| formula | space group | system | theory | computed band gap [eV] |
|---|---|---|---|---|
| CsNaSiF6 | P312 | - | hybrid DFT (HSE06) | 8.73 |
| Cu2HgSnTe4 | I-42m | ε_[001] = +1.2%, uniaxial | hybrid DFT (HSE06) | 0.34 |
| Y4PdGe3 | Pmm2 | - | DFT (r2SCAN) | 0.00 |
| Hf3V2C4N | R3m | - | hybrid DFT (HSE06) | 0.00 |